First-principles data

Al3Te3I (Pnma) by HSE06 → computed Eg 2.54 eV
β-cristobalite SiO2 (I-42d), Bi substituting for Si, 25% Bi by WC → M_tot per cell 1 μ_B, maximum site-projected spin moment 0.204 μ_B
Ba8Sb5Te (I-4) by r2SCAN+rVV10 → per-atom electron population of the occupied Te(5s) states 1.9, occupied Te 5s band center relative to the Fermi level -10.34 eV, per-atom electron population of the occupied Te(5p) states 5.4, occupied Te 5p band center relative to the Fermi level -2.16 eV
Zn2SnSiN4 (Pc), (110) surface by r2SCAN+rVV10 (remark: may be polar) → specific surface energy 2.00 J/m^2
RhRuTaO6 (P42nm) by HSE06 → computed Eg 1.78 eV
Bi2MoO6 (Cmce), electrons by HSE06+SOC → maximum power factor divided by relaxation time at 300 K 7.1 ×10¹⁰ W/(m K² s), maximum power factor divided by relaxation time at 600 K 14 ×10¹⁰ W/(m K² s), maximum power factor divided by relaxation time at 900 K 20 ×10¹⁰ W/(m K² s)
3C-carborundum, Sc_Si defect by HSE06 (remark: further charges may be stable) → spectral width of the emission at T = 300 K (e⁻ capture, initial q = 0) 0.49 eV
MnPtTe4 (C2/m) by r2SCAN+rVV10 → second-order elastic constant C46 -2.0 GPa
FeB-type thorium monosilicide by PBEsol → ΔHf -0.72 eV/atom [expt.: formation enthalpy = -128 kJ/mol (orthorhombic, 298 K)]
HgPdTeO6 (P-31c) by HSE06 → computed minimum direct energy gap 2.88 eV, computed band gap with SOC 2.81 eV, computed smallest same-k valence-to-conduction gap with SOC 2.83 eV
LaMn deposited on amorphous SiO2 by r2SCAN with HSE06 band edges (remark: a learned potential made the glass; doubtful) → p-type SBH 6.08 eV
α-quartz-type GaAsO4 (P3121), at 600 K by r2SCAN → 50% thermal conductivity accumulation frequency 45 cm⁻¹, 90% thermal conductivity accumulation frequency 126 cm⁻¹